AgBi2O3F (P21/m); r2SCAN+rVV10 (remark: without LO-TO splitting); highest zone-center phonon frequency: 564 cm-1
Mn2IrN (P-6m2), (11-20) surface, 9.2 Å film; HSEsol (remark: doubtful: this k-mesh is coarse for a metal); work function: 4.2 eV